Computed values

crystal	symmetry	functional	result
Zr<sub>4</sub>Ta<sub>3</sub>N<sub>7</sub>	C2/m, No. 12	GGA-PBEsol	cell volume V (28 atoms) 313.2 Å³
A-type La<sub>2</sub>O<sub>3</sub>	-	PET-OMat-S (machine-learned potential)	unit cell volume (Z = 1) 82.95 Å³; volume per atom 16.59 Å³
Ag<sub>4</sub>Ga<sub>4</sub>S<sub>6</sub>TeSe	P1, No. 1	GGA-PBE	volume of the conventional unit cell 377.3 Å³; number of formula units Z 1
Fe<sub>2</sub>Ge	P-62m, No. 189	r²SCAN	volume of the conventional unit cell 112.5 Å³; number of formula units Z 3; volume per atom 12.50 Å³
Sr<sub>4</sub>Ir<sub>4</sub>CdInSi<sub>2</sub>	I4mm, No. 107	PET-OMat-S (machine-learned potential)	conventional cell volume (Z = 2) 591.1 Å³
C<sub>18</sub>H<sub>12</sub>F<sub>2</sub>O<sub>6</sub>	P2<sub>1</sub>/c, No. 14	r2SCAN+rVV10	unit cell volume (76 atoms) 738.7 Å³
Sr<sub>4</sub>ZnCdPb<sub>4</sub>O<sub>2</sub>S<sub>12</sub>	P-4, No. 81	HSE12s	volume of the conventional unit cell 630.7 Å³; number of atoms in the cell 24
Ti<sub>4</sub>FeRu<sub>3</sub>Al<sub>8</sub>	P-43m, No. 215	vdW-DF2	cell volume 238.4 Å³; number of atoms in the cell 16
Hf<sub>2</sub>Pt<sub>2</sub>GaBi	Cm, No. 8	PET-OMat-S (machine-learned potential)	volume of the conventional unit cell (Z = 2) 257.7 Å³
Na<sub>2</sub>IBr	P4/mmm, No. 123	PET-OMAD-S (machine-learned potential)	cell volume V (4 atoms) 118.8 Å³
LiPd<sub>2</sub>Te	Fm-3m, No. 225	r²SCAN	cell volume V 262.7 Å³; number of atoms in the cell 16; volume per atom 16.42 Å³
V<sub>9</sub>Ir	C2/m, No. 12	r²SCAN	cell volume (20 atoms) 264.5 Å³; volume per atom 13.23 Å³
CsAlP<sub>2</sub>TeS<sub>6</sub>	C2, No. 5	r2SCAN+rVV10	cell volume V 607.6 Å³; number of formula units Z 2
HfZrMoCu	F-43m, No. 216	r²SCAN	conventional cell volume 282.6 Å³; number of formula units Z 4
Mn<sub>4</sub>SnTe<sub>5</sub>	I4/mmm, No. 139	r2SCAN+rVV10	volume of the unit cell (Z = 2) 595.8 Å³
Ta<sub>3</sub>V<sub>2</sub>W<sub>3</sub>	Immm, No. 71	r²SCAN	volume of the conventional unit cell (Z = 2) 256.8 Å³
MgZnLa<sub>2</sub>Al<sub>2</sub>	Immm, No. 71	PET-MAD-S 1.6 (machine-learned potential)	volume of the conventional unit cell (12 atoms) 297.4 Å³
ErNbC2	R-3m	r²SCAN	cell volume V (hexagonal axes) 153.3 Å³; number of formula units Z 3
PtAuAg2	R3m	EAM (force field)	unit-cell volume (hexagonal axes, Z = 3) 195.2 Å³
SiIn	Fm-3m, No. 225	PET-MAD-S 1.6 (machine-learned potential)	unit cell volume (8 atoms) 175.7 Å³; volume per atom 21.96 Å³
Sn<sub>2</sub>FeNbO<sub>6</sub>	P4/mmm, No. 123	GGA-PBEsol	cell volume (10 atoms) 120.4 Å³
SnGe	P-6m2, No. 187	DFT-LDA	unit-cell volume 108.8 Å³; number of atoms in the cell 4
Al<sub>4</sub>P<sub>3</sub>Bi	Amm2, No. 38	GFN1-xTB (tight binding)	conventional cell volume 397.8 Å³; number of formula units Z 2; volume per atom 24.86 Å³
Au<sub>3</sub>CuSn<sub>4</sub>	C2/m, No. 12	PET-OMAD-S (machine-learned potential)	cell volume V 342.9 Å³; number of atoms in the cell 16